[r2SCAN] La3AgIn in Cmcm: E_hull = 44 meV atom⁻¹, cohesive energy = 3.77 eV per atom, DOS at the Fermi level = 0.78 per eV per atom, bare electronic specific heat coefficient γ = 9.25 mJ/(mol K²), D_calc = 6.72 g/cm³